Calculated properties

Na-Ba-In-Bi compound NaBa$_2$InBi$_4$ (Cm) by DFT-r2SCAN -> unit cell volume 569.6 Å³, number of formula units Z 2
Mg-Ir-Au compound Mg$_4$IrAu$_2$ (R$\bar{3}$m) by DFT-r2SCAN -> conventional cell volume (hexagonal axes, Z = 3) 382.4 Å³
SbInS3 (R3c) by PET-OMat-S (machine-learned potential) -> cell volume V (hexagonal axes, Z = 6) 772.5 Å³
Co-Cu compound Co$_3$Cu (P$\bar{6}$m2) by PET-OMat-S (machine-learned potential) -> unit cell volume (Z = 1) 44.28 Å³, volume per atom 11.07 Å³
LaY2ScS6 (R3) by r²SCAN+rVV10 -> volume of the conventional unit cell (hexagonal axes) 750.9 Å³, number of formula units Z 3
Sc$_4$Nb$_2$Ge$_3$C$_3$ (C2/c) by DFT-r2SCAN -> cell volume V 752.2 Å³, number of formula units Z 4
K2PdAs (Cmcm) by r²SCAN+rVV10 -> cell volume 434.4 Å³, number of atoms in the cell 16
boron disulfide (P2$_1$/c) by DFT-r2SCAN -> unit-cell volume (Z = 8) 529.9 Å³